Simulation summary

- TlIn5Se7 (space group P21/m): r²SCAN+rVV10 hydrogenic donor ionization energy ED 5.6 meV, effective donor Bohr radius aD 43.3 Å, ε_static (point-charge screening) 30.0
- ordered Mg0.5Hg0.25Cd0.25S (space group I-4): r²SCAN+rVV10 hydrogenic donor ionization energy ED 44.3 meV, effective donor Bohr radius aD 18.0 Å, ε_static (point-charge screening) 9.1
- CuNiSbS3 (space group P212121): r2SCAN hydrogenic donor ionization energy ED 12.0 meV, effective donor Bohr radius aD 22.7 Å, ε_static (point-charge screening) 26.4